{"compound": "Ta14V", "space_group": "P42/mnm", "method": "DFT-r2SCAN", "formation energy relative to the convex hull [meV per atom]": 7, "atomization energy per atom [eV atom⁻¹]": 7.75, "DOS at the Fermi level [per eV per atom]": 0.74, "Sommerfeld constant without mass enhancement [mJ/(mol K²)]": 26.1, "calculated density [g/cm3]": 15.82, "formation energy E_f calculated with spin–orbit coupling (SOC) [eV atom⁻¹]": -0.019}